{"compound": "CaMg14Al", "space_group": "Amm2", "method": "DFT-r2SCAN", "reflectance at a wavelength of 450 nm [%]": 87, "reflectance at a wavelength of 550 nm [%]": 88, "reflectance at a wavelength of 633 nm [%]": 88, "reflectance at a wavelength of 650 nm [%]": 88}
{"compound": "Sr2Ir3PdGe4", "space_group": "P-4m2", "method": "DFT-r2SCAN", "imaginary dielectric function ε_2 (interband only) at 0.5 eV": 79, "imaginary dielectric function ε_2 (interband only) at 0.75 eV": 58, "imaginary dielectric function ε_2 (interband only) at 1 eV": 39, "imaginary dielectric function ε_2 (interband only) at 1.25 eV": 35, "imaginary dielectric function ε_2 (interband only) at 1.5 eV": 26, "imaginary dielectric function ε_2 (interband only) at 2 eV": 11}
{"compound": "MnCaBa2N4", "space_group": "Pbca, No. 61", "method": "DFT-r2SCAN", "g(E_F) [per eV per atom]": 0.30}
{"compound": "InHg2NaBr4", "space_group": "P1, No. 1", "method": "r2SCAN+rVV10", "formation enthalpy [eV per atom]": -0.83}
{"compound": "BeZr2GeTe", "space_group": "Pmmn, No. 59", "method": "r2SCAN+rVV10", "ρ_calc [g/cm3]": 6.60, "cohesive energy [eV per atom]": 5.37, "density of states at the Fermi level [per eV per atom]": 0.292}
{"compound": "Fe2MnTi3C", "space_group": "Fd-3m, No. 227", "method": "DFT-r2SCAN", "ρ_calc [g/cm3]": 5.98, "cohesive energy [eV per atom]": 5.25, "density of states at the Fermi level [per eV per atom]": 0.76}
{"compound": "diamond-cubic C", "space_group": "Fd-3m, No. 227", "system": "nickel hopping between interstitial positions, charge state 0", "method": "DFT-HSE06", "3D migration energy barrier E_m [eV]": 0.49}
{"compound": "RhTeBr", "space_group": "P3m1", "method": "r2SCAN+rVV10", "NN Rh–Te separation [angstrom]": 2.57, "NN Rh–Br separation [angstrom]": 2.66}
{"compound": "PdZnF6", "space_group": "R-3, No. 148", "system": "(0001) facet, terminated by a half layer of Zn, with 3 F beneath, from the bulk band edges", "method": "DFT-HSE06", "surface ionisation energy [eV]": 11.59}
{"compound": "WSi", "space_group": "P213, No. 198", "method": "DFT-r2SCAN", "ρ_calc [g/cm3]": 12.26, "decomposition energy ΔE_d (compound minus competing phases) [meV atom⁻¹]": 78, "cohesive energy [eV per atom]": 6.48, "density of states at the Fermi level [per eV per atom]": 0.52}
{"compound": "Pt12Ca2Ge7", "space_group": "P-3, No. 147", "method": "DFT-r2SCAN", "calculated energy gap [eV]": 0.00}
{"compound": "In4N3As", "space_group": "P3m1", "system": "-3.6% uniaxial strain along [0001]", "method": "SOGGA", "volume per atom [Å3/atom]": 17.7}
{"compound": "Sn(100) on top of W2C(101)", "method": "r2SCAN+rVV10", "reversible work per unit area to separate the interface into two free surfaces [J/m²]": 2.42, "interfacial work of adhesion (bounded above by 2γ of the metal) [J/m²]": 1.19, "θ_c [deg]": 0, "interfacial distance [angstrom]": 1.92}
{"compound": "K3AlO3", "space_group": "C2/m", "system": "(110) surface", "method": "DFT-r2SCAN", "γ_surf [J/m²]": 0.50}
{"compound": "HgPdSm", "space_group": "P-62m, No. 189", "method": "DFT-r2SCAN", "CIELAB lightness L*": 75, "CIELAB a*": 1, "CIELAB b*": 4, "chroma (C*_ab)": 4}
{"compound": "C18H12Lu2O14", "space_group": "P-1, No. 2", "system": "vacant oxygen site (Va_O), chemical potentials from equilibrium with the compound's decomposition products, position 2i, (x, y, z) = (0.36, 0.55, 0.33)", "method": "r2SCAN+rVV10 with HSE06 band edges", "formation energy E_f of the defect with charge +2 for a Fermi level at the top of the valence band [eV]": -1.56, "formation energy E_f of the defect with charge 0 for a Fermi level at the top of the valence band [eV]": 1.83, "formation energy E_f of the defect with charge -1 for a Fermi level at the top of the valence band [eV]": 6.33}